* CaCu₃P₄O₁₄ (P2₁/c): r2SCAN+U E above hull 27 meV per atom, theoretical density 3.90 g/cm^3
* beta1-potassium hexafluorouranate(IV): r2SCAN+U E above hull 0.0 meV per atom, theoretical density 5.18 g/cm^3 [observed: density = 5.1 g/cm³ (β1, hexagonal, X-ray diffraction)]
* Zr₂ON₂ (P1): r2SCAN E above hull 0.0 meV per atom, cohesive energy Ec 7.16 eV/atom, theoretical density 5.76 g/cm^3
* chromium(III) fluoride (CrF₃) (P4/mbm): r2SCAN+U E above hull 22 meV per atom, theoretical density 3.45 g/cm^3 [observed: CrF3 (rhombohedral, R-3c): density = 3.8 g/cm³]
* potassium metasilicate (K₂SiO₃) (P2₁/c): r2SCAN E above hull 5 meV per atom, cohesive energy Ec 5.01 eV/atom, theoretical density 2.56 g/cm^3 [observed: K2SiO3 (phase not stated): density = 2.27 g/cm³]
* ZnBaAs₂O₇ (P2₁/c): r2SCAN E above hull 0.0 meV per atom, cohesive energy Ec 4.55 eV/atom, theoretical density 4.78 g/cm^3
* TlPHS₃ (C2/m): r2SCAN E above hull 9 meV per atom, cohesive energy Ec 3.13 eV/atom, theoretical density 4.11 g/cm^3, DFT+SOC formation energy -0.325 eV/atom
* NbCs₂Cl₆ (I4/mmm): r2SCAN+rVV10 E above hull 0.0 meV per atom, cohesive energy Ec 3.86 eV/atom, theoretical density 3.55 g/cm^3
* antimony sulfate (Sb₂(SO₄)₃) (R3̄c): r2SCAN E above hull 18 meV per atom, cohesive energy Ec 4.19 eV/atom, theoretical density 3.50 g/cm^3, DFT+SOC formation energy -1.360 eV/atom [observed: Sb2(SO4)3 (P21/c): formation enthalpy = -2402 kJ/mol (298 K)]
* CrLa₂O₂Se₂ (P1̄): r2SCAN E above hull 7 meV per atom, cohesive energy Ec 5.80 eV/atom, theoretical density 6.12 g/cm^3
* AgK₂As₃Se₆ (P2₁/c): r2SCAN+rVV10 E above hull 0.0 meV per atom, cohesive energy Ec 3.07 eV/atom, theoretical density 4.40 g/cm^3
* ScAgSrTe₃ (P2₁/m): r2SCAN+rVV10 E above hull 0.0 meV per atom, cohesive energy Ec 4.12 eV/atom, theoretical density 5.89 g/cm^3, DFT+SOC formation energy -1.305 eV/atom
* C₂₁H₂₅NO₆ (P1): r2SCAN+rVV10 E above hull 178 meV per atom, cohesive energy Ec 4.84 eV/atom, theoretical density 1.35 g/cm^3
* CaGeTe₂ (R3̄m): r2SCAN+rVV10 E above hull 101 meV per atom, cohesive energy Ec 3.72 eV/atom, theoretical density 5.19 g/cm^3, DFT+SOC formation energy -0.889 eV/atom
* MgHg2CdS4 (I-42m): r2SCAN+rVV10 E above hull 42 meV per atom, cohesive energy Ec 2.82 eV/atom, theoretical density 5.62 g/cm^3, DFT+SOC formation energy -0.706 eV/atom
* NbAgK₂S₄ (Fddd): r2SCAN+rVV10 E above hull 0.0 meV per atom, cohesive energy Ec 4.17 eV/atom, theoretical density 3.14 g/cm^3
* neptunium trichloride (NpCl₃) (Cmcm): r2SCAN+rVV10 E above hull 30 meV per atom, cohesive energy Ec 4.72 eV/atom, theoretical density 5.75 g/cm^3, DFT+SOC formation energy -2.442 eV/atom [observed: NpCl3 (P63/m): density = 5.58 g/cm³; NpCl3 (hexagonal, P63/m): formation enthalpy = -904 kJ/mol (298 K)]
* Sr2ZrVO6 (P21/c): r2SCAN+U E above hull 21 meV per atom, theoretical density 5.41 g/cm^3
* TmCe₂K₃S₆ (C2/m): r2SCAN+rVV10 (remark: 4f levels left out) E above hull 9 meV per atom, theoretical density 3.91 g/cm^3, net magnetic moment excluding Tm 4f moments 0.00 μB per formula unit
* ULiI₆ (P3̄1m): r2SCAN+rVV10 E above hull 0.0 meV per atom, cohesive energy Ec 3.07 eV/atom, theoretical density 5.23 g/cm^3, DFT+SOC formation energy -1.044 eV/atom
* SnSbS₂Cl (P2₁/m): r2SCAN+rVV10 E above hull 57 meV per atom, cohesive energy Ec 3.32 eV/atom, theoretical density 4.16 g/cm^3, DFT+SOC formation energy -0.563 eV/atom
* PZT 60/40 (Pb₅Zr₃Ti₂O₁₅) (Cm): r2SCAN E above hull 33 meV per atom, cohesive energy Ec 5.96 eV/atom, theoretical density 7.89 g/cm^3, DFT+SOC formation energy -2.569 eV/atom
* Mo₂CrKO₈ (P3̄m1): r2SCAN+U E above hull 6 meV per atom, theoretical density 3.51 g/cm^3
* ScAgP₂S₆ (P3̄1c): r2SCAN+rVV10 E above hull 0.0 meV per atom, cohesive energy Ec 4.08 eV/atom, theoretical density 3.18 g/cm^3
* Cs4OsO4 (I4/m): r2SCAN E above hull 0.0 meV per atom, cohesive energy Ec 3.88 eV/atom, theoretical density 5.87 g/cm^3, DFT+SOC formation energy -1.409 eV/atom
* Li₂CrP₂O₈ (Cc): r2SCAN+U E above hull 52 meV per atom, theoretical density 2.73 g/cm^3
* Li3MnV(PO4)3 (P-1): r2SCAN+U E above hull 26 meV per atom, theoretical density 2.99 g/cm^3
* PuSc₃S₆ (P2₁/m): r2SCAN E above hull 16 meV per atom, cohesive energy Ec 5.48 eV/atom, theoretical density 4.60 g/cm^3, DFT+SOC formation energy -2.165 eV/atom
* C7H7AsO4 (P21/c): r2SCAN+rVV10 E above hull 171 meV per atom, cohesive energy Ec 4.94 eV/atom, theoretical density 2.04 g/cm^3
* V₃SrO₉ (C222₁): r2SCAN E above hull 127 meV per atom, cohesive energy Ec 5.68 eV/atom, theoretical density 2.89 g/cm^3
* rubidium germanium iodide (RbGeI₃) (Pna2₁): r2SCAN+rVV10 E above hull 9 meV per atom, cohesive energy Ec 2.73 eV/atom, theoretical density 4.40 g/cm^3, DFT+SOC formation energy -0.868 eV/atom
* Np₂BrF₆ (C2/m): r2SCAN+U E above hull 61 meV per atom, theoretical density 7.65 g/cm^3